We ran DFT-HSE06 on CdBr (C2/m) and found that its unit cell volume (8 atoms) is 292.2 Å³.

We ran DFT-r2SCAN on TiNbNi₂ (P2₁/c) and found that its unit cell volume (48 atoms) is 656.6 Å³ and its volume per atom is 13.68 Å³.

When Cs₂CdCrBr₆ (I4/mmm) is calculated with r2SCAN+U+rVV10, the unit cell volume is 641.2 Å³, the number of atoms in the cell is 20 and the volume per atom is 32.06 Å³.

We ran SevenNet-l3i5 (machine-learned potential) on Zn₅SSe₃Te (R3m) and found that its unit cell volume (hexagonal axes) is 723.2 Å³ and its number of atoms in the cell is 30.

When Na₂ZnSn (P6₃/mmc) is calculated with r2SCAN+rVV10, the unit cell volume (Z = 2) is 195.8 Å³.

We ran DFT-PBEsol on Sn₂Be₂SSe₃ (P3m1) and found that its unit cell volume (8 atoms) is 185.5 Å³.

We ran DFT-r2SCAN on Ca₂Ag₅Ga₅ (Pmmm) and found that its unit cell volume is 231.6 Å³ and its number of atoms in the cell is 12.

We ran DFT-r2SCAN on NiAuTe (P4/nmm) and found that its unit cell volume is 111.3 Å³, its number of atoms in the cell is 6 and its volume per atom is 18.54 Å³.

We ran PET-MAD-S 1.6 (machine-learned potential) on MgTi2B6 (P6/mmm) and found that its unit cell volume is 78.21 Å³, its number of formula units Z is 1 and its volume per atom is 8.690 Å³.

We ran HSE06+D3(BJ) on Hg₃Bi₂I₂ (P1̄) and found that its unit cell volume is 252.9 Å³ and its number of formula units Z is 1.

We ran r2SCAN+rVV10 on RbK₃S₂ (Pmc2₁) and found that its unit cell volume is 369.2 Å³ and its number of formula units Z is 2.

We ran HISS+SOC on ScZr₄TiSi₄ (P4/m) and found that its unit cell volume is 180.1 Å³ and its number of formula units Z is 1.